Computed values

1. YFe3Ga2 (P6/mmm): DFT (PBE) cell volume V 279.2 Å³, number of formula units Z 3, volume per atom 15.51 Å³
2. monoclinic WGaO4F (C2/c): DFT (r2SCAN) cell volume V 393.1 Å³, number of atoms in the cell 28
3. tetragonal ZnCu2Ni (P4/mmm): DFT-LDA cell volume V 44.16 Å³, number of atoms in the cell 4
4. TiCu5As (P4/mmm): PET-OMat-S (machine-learned potential) cell volume V 100.4 Å³, number of atoms in the cell 7
5. beta-CuPd: vdW-DF-cx cell volume V 26.20 Å³, number of atoms in the cell 2
6. triclinic CdZnN12 (P1): DFT (PBEsol) cell volume V 213.2 Å³, number of formula units Z 1, volume per atom 15.23 Å³
7. CuPt-type Ga2AsSb: PET-MAD-S 1.6 (machine-learned potential) cell volume V (hexagonal axes) 310.0 Å³, number of atoms in the cell 12
8. WNi (Cmcm): DFT (PBEsol) cell volume V (Z = 4) 103.2 Å³, volume per atom 12.91 Å³